formula; space group; functional; result
BaAg2HfSe3S; P1; DFT-r2SCAN; "m_h* (harmonic average over directions) 0.402 m_e; G_VRH 11.06 GPa; VRH-averaged elastic modulus E 29.81 GPa; ω_max(Γ) of the simulation cell 350.8 1/cm; ΔH_mix relative to BaAg2HfSe4 (I222) and BaAg2HfS4 (I222) 1.652 meV atom⁻¹; Voigt-Reuss-Hill Poisson ratio ν_VRH 0.348"
tetragonal ZrGeSb; No. 129; DFT-r2SCAN; "vib. free energy (50 K) 28 meV atom⁻¹; vib. free energy (100 K) 24 meV atom⁻¹; vib. free energy (200 K) 4 meV atom⁻¹; vib. free energy (298 K) -27 meV atom⁻¹; vib. free energy (600 K) -165 meV atom⁻¹; vib. free energy (1000 K) -408 meV atom⁻¹"
cubic Ag3TaTe4; No. 215; DFT-HSE06; "ion-clamped dielectric constant 6.32; n 2.51; optical birefringence 0.000; optical reflectivity at photon energies below E_g 0.186; electronic polarizability 39.1 Å³ per formula unit"
orthorhombic Ca3Mg4Pd4; No. 71; DFT-r2SCAN; "Drude plasma frequency 4.05 eV; rms band velocity at the Fermi level 5.73 ×10⁵ m/s; resistivity–mean free path product (ρλ) 18.8 ×10⁻¹⁶ Ω m²; smallest principal plasma frequency 3.56 eV; largest principal plasma frequency 4.49 eV; resistivity–mean free path product along the best axis 15.4 ×10⁻¹⁶ Ω m²"